Q: What does r2SCAN, from the optical spectrum give for ZrHg3 (Pm-3m)?
A: The ω_p,intra is 4.77 eV.

Task: estimate the r2SCAN, from the optical spectrum result for Lu2Ni12P7 (P-6).
Answer: ω_p,intra 1.91 eV

Task: estimate the r2SCAN+rVV10, from the optical spectrum result for YGeI (P-3m1).
Answer: ω_p,intra 3.40 eV

Task: estimate the PBEsol, from the optical spectrum result for Y3Al (Pm-3m) (wavelength: 633, thickness: 10).
Answer: ω_p,intra 3.71 eV

Q: What does r2SCAN, from the optical spectrum give for LiBa4O3 (R-3m)?
A: The ω_p,intra is 2.66 eV.

Q: What does r2SCAN, from the optical spectrum give for Th2FeSi3 (P6/mmm)?
A: The ω_p,intra is 1.72 eV.

Q: What does r2SCAN, from the optical spectrum give for Y4S5 (I4/m)?
A: The ω_p,intra is 4.00 eV.